Within r2SCAN, the (010) surface of HfZr15O32 (space group P1) is found to have a surface energy per unit area of 1.5 J m⁻².